Compound & Space group & Method & Bulk modulus B$_{0}$ [GPa] \\
\hline
orthorhombic La$_{2}$SnSe & No. 63 & r²SCAN+rVV10 & 66 \\
cubic PbMn$_{7}$O$_{12}$ & No. 204 & DFT (r2SCAN) & 208 \\
orthorhombic Cs$_{2}$AsH & No. 63 & r²SCAN+rVV10 & 11 \\
monoclinic LuWO$_{4}$ & No. 13 & r²SCAN+U & 177 \\